Measured properties

| formula | unit-cell volume [Å³], experimental |
|---|---|
| Th (β (bcc), Im-3m, 2 atoms per cell) | 69.93 |